According to r2SCAN+U, BaCo(PO4)2 (R-3, No. 148) has a hole effective mass m_h* in the (001) plane of 5.4 mₑ and a c-axis hole mass m_h,c of 18 mₑ.
According to DFT (r2SCAN), YScMg2 (P4/mmm, No. 123) has an Y-site V_zz of -0.83 ×10²¹ V/m², an asymmetry parameter of the electric field gradient at Y of 0.00, a Sc-site V_zz of 0.60 ×10²¹ V/m², an asymmetry parameter of the electric field gradient at Sc of 0.00, an unsigned quadrupole coupling constant (QCC) of Sc of 3.21 MHz and a highest Sc NQR frequency of 0.687 MHz.
According to strained cells' stresses (r2SCAN+U), AgCu3O2 (Ibam) (temperature: 900, bands: hse06, carriers: electrons, doping: 19) has a longitudinal elastic constant c_l (input to AMSET) of 112 GPa.
At the r2SCAN+rVV10 and HSE06 level, Cs2TaCl6 (Fm-3m) shows a highest LO frequency of the IR-active modes of 317 1/cm.
According to PBEsol+DMFT, NdRuAsO (P4/nmm) has a maximum long-time d-shell magnetic moment in the paramagnetic phase of 0.096 Bohr magnetons, an instantaneous d-shell moment (maximum over sites) of 1.473 Bohr magnetons and a m*/m_band of 1.151.
At the DFT (r2SCAN) level, SrGaTeO5 (C2/c) shows a density of states at the Fermi level with spin-orbit coupling of 0.08 per eV per atom.
According to DFT (r2SCAN), Zr8Rh3Ag (P4/mmm, No. 123) has a bulk modulus B_0 of 131 GPa.
According to EAM (force field), CoPdNi2 (R3m, No. 160) (+2.4% biaxial strain in the (0001) plane) has a frequency of the lowest Γ-point optical mode (negative values denote imaginary frequencies) of 72.81 1/cm.
At the r2SCAN+rVV10 level, Ba2ZnBi3 (Pmm2, No. 25) shows a real part of the dielectric function at 633 nm of 3.5 and a dielectric loss factor ε″ at 633 nm wavelength of 14.
According to DFT (r2SCAN), SrB4O6F2 (P-1) has a stiffness coefficient c24 of -6.5 GPa, a stiffness coefficient c25 of -1.8 GPa, a stiffness coefficient c26 of -21.6 GPa, a stiffness coefficient c34 of -13.4 GPa, a stiffness coefficient c35 of -2.0 GPa and a stiffness coefficient c36 of -2.9 GPa.
According to DFT (r2SCAN), Fe4GaGe3 (R3) has a Ga-site V_zz of -6.22 ×10²¹ V/m², an asymmetry parameter of the electric field gradient at Ga of 0.00, an unsigned quadrupole coupling constant (QCC) of Ga of 25.7 MHz, a highest Ga NQR frequency of 12.9 MHz, a Ge-site V_zz of -7.88 ×10²¹ V/m² and an asymmetry parameter of the electric field gradient at Ge of 0.13.
According to DFT (r2SCAN), Ni2MnGa (I4/mmm) has a L* value of 75, an a* of -5, a b* value of 3 and a chroma C* of 6.
According to vdW-DF-cx, Sn2PbCdS4 (Cmmm, No. 65) has a Hill shear modulus of 26.95 GPa, a Young's modulus (Voigt–Reuss–Hill average) of 70.95 GPa, a polycrystalline Poisson's ratio ν (Hill average) of 0.316, a longitudinal sound speed in the polycrystalline material of 4.088 km/s, a polycrystalline transverse sound velocity of 2.119 km/s and a θ_D^el of 245.9 K.
At the DFT (PBEsol) level, La2CoNiO6 (R-3, No. 148) (+1.2% shear strain between [11-20] and [1-100]) shows a calculated band gap of 0.00 eV.
According to r2SCAN+rVV10, Ba2MnSnTe5 (Cmc2_1, No. 36) has a net magnetization of 0.00 Bohr magnetons per atom.
According to r2SCAN+rVV10, the Ca2SiO4(100)/RbTbSe2(10-11) interface has an interface separation energy of 0.643 J/m^2, a shortest distance across the interface of 2.72 Å and a potential step due to the interface dipole of -0.129 eV.